DFT results

We ran r2SCAN meta-GGA on BaSr2Ag2Sn2 [R-3m] and found that its total DOS at the Fermi energy calculated with SOC is 0.12 per eV per atom.
We ran r2SCAN meta-GGA on Pu3 Si2 [P2_1/c] and found that its total DOS at the Fermi energy calculated with SOC is 1.34 per eV per atom.
When Au1 La3 Ru2 [P4/mmm] is calculated with r2SCAN meta-GGA, the total DOS at the Fermi energy calculated with SOC is 0.38 per eV per atom.
We ran r2SCAN meta-GGA on Ca5 In1 Sn4 [P4/mmm] and found that its total DOS at the Fermi energy calculated with SOC is 0.36 per eV per atom.
When CaCoPt2Si2 [Cmmm] is calculated with r2SCAN meta-GGA, the total DOS at the Fermi energy calculated with SOC is 0.37 per eV per atom and the cohesive energy per atom with spin-orbit coupling (SOC) is 5.20 eV/atom.
We ran r2SCAN meta-GGA on Sc3Pt2In [P4/mmm] and found that its total DOS at the Fermi energy calculated with SOC is 0.55 per eV per atom.
When Al2 Au1 La1 Ni1 [P4/nmm] is calculated with r2SCAN meta-GGA, the total DOS at the Fermi energy calculated with SOC is 0.67 per eV per atom.
When Ce1 Ir2 P2 [P4/nmm] is calculated with r2SCAN meta-GGA, the total DOS at the Fermi energy calculated with SOC is 0.55 per eV per atom.